Calculated properties

chalcopyrite cadmium germanium diarsenide was studied in r2SCAN+rVV10, where its heat capacity per unit mass at 300 K equals 0.282 J/(g K).